First-principles data

## tetragonal NiCrSrAs₂ (I4̄m2, #119)
r²SCAN results
mean Bader basin volume (Sr): 19.2 Å³
mean Bader basin volume (Cr): 12.1 Å³
mean Bader basin volume (Ni): 14.2 Å³
mean Bader basin volume (As): 26.3 Å³

## monoclinic NpInCl₅ (C2/c, #15)
r2SCAN+rVV10 results
distance to the next valence band of its spin: 0.00 eV

## tetragonal Cu₂Gd₂O₂TeS (P4mm, #99)
r²SCAN results
mean Bader basin volume (Gd): 15.6 Å³
mean Bader basin volume (Cu): 13.3 Å³
mean Bader basin volume (O): 12.5 Å³
mean Bader basin volume (Te): 32.8 Å³
mean Bader basin volume (S): 22.1 Å³

## TaMnFe2C (P4/mmm)
r²SCAN results
nearest neighbours (Fe–C): 1.91 Å
nearest neighbours (Mn–C): 1.92 Å
nearest neighbours (Ta–Mn): 2.70 Å

## Mg2IrP (Amm2)
r²SCAN results
shear modulus: 31.6 GPa
Young's modulus: 84.8 GPa
Poisson ratio: 0.34
density: 6.51 g/cm³
hydrostatic bulk modulus: 87.9 GPa
universal anisotropy index: 1.2

## tetragonal TiSc₂N₃ (I4/mmm, #139)
phonons alone in r2SCAN, at 300 K results
mean free path of electrons at 300 K in r2SCAN, with any correction for spin-orbit coupling: 8.4 nm
phonon-limited resistivity at 300 K in r2SCAN, with any correction for spin-orbit coupling: 18.55 μΩ cm

## ScInS2 (P63/mmc), -4.5% biaxial strain in the (0001) plane
PBEsol+D3(BJ)-ATM results
lowest optical phonon at the zone centre (negative if imaginary): 39.69 cm⁻¹

## rhombohedral PdSrH₆ (R3̄m, #166), -2.25% uniaxial strain along [0001], other dimensions held
GGA-PBEsol results
lowest optical phonon at the zone centre (negative if imaginary): 95.99 cm⁻¹
mean electronic relative permittivity: 6.211
long-wavelength refractive index (mean over directions): 2.492
birefringence (extraordinary less ordinary index): 0.103

## WRuIr2 (Amm2)
rev-vdW-DF2 results
density of states within about 0.2 eV of the Fermi level: 0.435 states/eV per atom

## Co5RhS8 (F-43m)
r²SCAN results
mean Bader basin volume (Co): 9.8 Å³
mean Bader basin volume (Rh): 18.2 Å³
mean Bader basin volume (S): 18.0 Å³

## trigonal Y₂S₂Te (P3̄m1, #164)
WC results
hole mass (harmonic mean over directions): 0.358 m_e

## trigonal BiSiTe₃ (P3̄1m, #162), conduction-band electrons
HSE06 + SOC results
Seebeck coefficient at 900 K (doping 1e+18 per cm³): -141 μV/K
Seebeck coefficient at 900 K (doping 1e+19 per cm³): -237 μV/K
Seebeck coefficient at 900 K (doping 1e+20 per cm³): -142 μV/K